First-principles data

Within DFT-r2SCAN, CrMo₂Si (Ama2) is found to have an electric field gradient V_zz at Cr of -0.75 ×10²¹ V/m², a (V_xx − V_yy)/V_zz at the Cr site of 0.62, a Cr quadrupolar coupling constant C_Q (absolute value) of 2.71 MHz, a highest ν_NQR(Cr) of 1.44 MHz, an electric field gradient V_zz at Si of -0.86 ×10²¹ V/m² and a (V_xx − V_yy)/V_zz at the Si site of 0.68.
glassy Hf₀.₅₅Sc₀.₄₅O₁.₇₈ was studied in r²SCAN+rVV10 (remark: a learned potential made the glass; this method failed its lab check; its conductivities tend to be low), where its Allen–Feldman thermal conductivity κ_AF at room temperature equals 0.926 W m⁻¹ K⁻¹ and its D_th at room temperature equals 0.356 mm²/s.
Te(101̄0) [P3₁21] on a MoSe₂(0001) [P6₃/mmc] substrate was studied in r²SCAN+rVV10 with HSE06 band edges, where its valence band step from MoSe₂ to Te equals 0.68 eV and its conduction band step from MoSe₂ to Te equals -0.31 eV.
Ga₃Ta₂Zr₃ (P6₃/mcm) was studied in DFT-r2SCAN, where its reflectivity for light of wavelength 450 nm equals 48 %, its reflectivity for light of wavelength 550 nm equals 56 %, its reflectivity for light of wavelength 633 nm equals 56 % and its reflectivity for light of wavelength 650 nm equals 55 %.
Within DFT-r2SCAN, neutral V_B in InAg₂BSe₄ (I4̄) (B-rich) is found to have an unrelaxed E_form of 2.51 eV.
Al₄Ga₂InP₇ (Imm2) was studied in DFT-PBEsol, where its atomic volume equals 21.0 Å^3/atom.
Within DFT-PBEsol, IrNiPb4 (P4/mmm) is found to have an atomic volume of 23.3 Å^3/atom.
Zn(0001) [P6₃/mmc] on Ge₂Sb₂Te₅(0001) [P3̄m1] was studied in r²SCAN+rVV10 with HSE06 band edges (remark: this method failed a lab check: a barrier's change between two metals on one substrate), where its Φ_Bn equals -0.103 eV and its Φ_Bp equals 0.435 eV.
Within r²SCAN+rVV10, CuBr-IV (P4/nmm) is found to have a mean Cu Bader volume of 13.3 Å^3 and a mean Br Bader volume of 29.3 Å^3.
N-type carriers in AlInCu₂Te₄ (I4̄) was studied in HSE06 + SOC, where its Seebeck coefficient at room temperature and a carrier concentration of 1e+18 cm⁻³ equals -359 uV/K, its Seebeck coefficient at room temperature and a carrier concentration of 1e+19 cm⁻³ equals -197 uV/K, its Seebeck coefficient at room temperature and a carrier concentration of 1e+20 cm⁻³ equals -86 uV/K and its Seebeck coefficient at room temperature and a carrier concentration of 1e+21 cm⁻³ equals -31 uV/K.
TiRb₄O₄ (P1̄) was studied in DFT-r2SCAN, where its convex hull distance ΔE_hull equals 0.0 meV/atom, its atomisation energy per atom equals 4.33 eV per atom and its density equals 3.91 g cm⁻³.
Within DFT-r2SCAN, AlAg₂KF₆ (R3̄) is found to have an electron density-of-states effective mass of 0.57 m₀, an effective density of states for electrons at room temperature of 1.1e+19 cm^-3, an energy of the next conduction band above the lowest one of 3.32 eV, a hole density-of-states effective mass of 45 m₀, an effective density of states for holes at room temperature of 7.5e+21 cm^-3 and a splitting of the top two valence bands of 0.00 eV.
Within DFT-r2SCAN, Sr4ZnGa3 (Imm2) is found to have a real relative permittivity (n² − k²) at 633 nm of -1.9 and an ε″(633 nm) of 14.
AlGaCu₂Pd₂Ti₂ (P4̄m2) was studied in DFT-r2SCAN (remark: metallic, and in good metals electrons carry most of the heat), where its bulk modulus divided by modulus of rigidity equals 3.96, its longitudinal acoustic velocity equals 5.26 km s⁻¹, its sound velocity v_T (shear mode) equals 2.29 km s⁻¹, its mean sound velocity v_m equals 2.58 km s⁻¹, its Debye temperature equals 318 K and its minimum lattice thermal conductivity equals 0.93 W m⁻¹ K⁻¹.
GaPdV₆ (Pm3̄) was studied in DFT-r2SCAN (remark: metallic, and in good metals electrons carry most of the heat), where its bulk modulus divided by modulus of rigidity equals 1.86, its longitudinal acoustic velocity equals 6.09 km s⁻¹, its sound velocity v_T (shear mode) equals 3.41 km s⁻¹, its mean sound velocity v_m equals 3.79 km s⁻¹, its Debye temperature equals 471 K and its minimum lattice thermal conductivity equals 1.2 W m⁻¹ K⁻¹.
Cr₂P₃O₁₂ (R3̄) was studied in r²SCAN+U, where its net magnetic moment μ equals 0.18 μB per atom.
Rh₂CrCa (P4/mmm) (P = 3 GPa) was studied in DFT (LDA), where its N(E) within ~0.2 eV of E_F equals 1.028 states/eV per atom, its mean Fermi velocity ⟨v_F⟩ equals 2.669 10⁵ m/s, its electron spin polarization in an energy window around E_F equals -7.02 % and its maximum spin magnetic moment on a single atom equals 1.115 μB.
Ir on Si's site in beta-Si3N4 (P63/m) was studied in r²SCAN with HSE06 band edges, where its 0–0 transition energy for hole capture starting from charge state -1 equals 2.91 eV, its d_FC (hole capture, initial charge state -1) equals 0.70 eV, its average phonon energy for hole capture in charge state -1 equals 97 meV, its HR factor S, lower limit (h⁺ capture, charge state -1) equals 7.2, its classical NMP hole-capture barrier (initial charge state -1) equals 1.76 eV and its photoluminescence peak energy for radiative recombination of a valence-band hole with the defect in charge state -1 equals 2.21 eV.
TiSn₂Se₆ (R3̄) was studied in rVV10 (remark: doubtful: it relaxed to a cell whose proportions differ from the given one's by over 8%), where its ΔE_f equals -0.50 eV per atom.
NiEuH₃ (Pm3̄m) was studied in DFT-r2SCAN, where its imaginary part of the dielectric constant due to interband transitions at 3 eV equals 6.2 and its imaginary part of the dielectric constant due to interband transitions at 5 eV equals 3.0.
Within r²SCAN+rVV10 with dielectric-dependent hybrid r²SCAN band edges, F-43m GaSb(110) on I-42d CuGaTe2(110) (remark: this method missed its lab check) is found to have a conduction band step from CuGaTe₂ to GaSb of -0.24 eV.
Ca2Ir2GaAl3 (Cm) was studied in DFT-r2SCAN, where its worst-axis ρ_0λ equals 46.7 ×10⁻¹⁶ Ω m².
Within DFT-r2SCAN, Mg_Hf in HfZrO₄ (HZO) (Pc) (ordered alloy) (remark: the host may rearrange around Mg_Hf(0)) is found to have a (0/−1) thermodynamic transition level above the valence band edge of 0.01 eV.
Within r²SCAN+rVV10 with HSE06 band edges, V_Zn in ZnCdSe₂ (Pmn2₁) (at the chemical potential limit most favorable to the defect) (remark: further charges may be stable) is found to have an E_f(q = +2, E_F = E_VBM) of 1.75 eV, an E_f(q = 0, E_F = E_VBM) of 2.11 eV, an E_f(q = -1, E_F = E_VBM) of 2.25 eV and an E_f(q = -2, E_F = E_VBM) of 3.05 eV.
Within DFT-PBEsol, ZnYAsO (P4/nmm) is found to have a bulk modulus K of 83 GPa.
Ga₃AlN₃As (Cm) was studied in DFT-PBEsol, where its min. optical phonon freq. at Γ (imag. as negative) equals 74.02 cm-1.
Within DFT-PBEsol, VHfSi (P6̄2m) is found to have a ΔE_f of -0.68 eV per atom.
Within DFT-HSE06, IrMnBaO₆ (P312) is found to have a maximum absolute local magnetic moment on Mn (atomic-sphere integration) of 2.63 μB, a maximum absolute local magnetic moment on Ir (atomic-sphere integration) of 1.18 μB and a maximum absolute local magnetic moment on O (atomic-sphere integration) of 0.20 μB.
Au₂Rh₂Ca₅ (Cmce) was studied in DFT-r2SCAN, where its unscreened Drude ħω_p equals 2.18 eV, its lowest bare plasma energy over all polarisations equals 2.01 eV, its energy of the lowest plasmon mode equals 9.48 eV, its localized surface plasmon resonance quality factor −ε_1/ε_2 at 633 nm equals 0.18, its solar absorptance of an opaque sample equals 45 % and its visible transmittance T_vis at a film thickness of 10 nm equals 36 %.
W₃NpRb₂O₁₂ (R3̄m) was studied in r²SCAN+U, where its net magnetic moment μ equals 0.00 μB per atom.
Within DFT-r2SCAN, PdRh₄Zr₅ (P4/mmm) is found to have an imaginary part of the dielectric constant due to interband transitions at 3 eV of 9.3 and an imaginary part of the dielectric constant due to interband transitions at 5 eV of 12.
Within r²SCAN+D3(BJ), Ga₄N₂PAs (Pmm2) is found to have a ΔE_f of 0.08 eV per atom.